formula; space group; system; functional; binding energy of the lowest direct exciton [eV]; energy of the lowest bright exciton [eV]
XeF₂; I4/mmm, no. 139; under uniaxial strain of -0.75% in the [001] direction; HSE06+BSE; 3.485; 2.775